DFT results

Calculations on Au2Sb2Te in Cmc21 with r2SCAN+rVV10 yield a mean atomic volume of 25.4 Å³ per atom.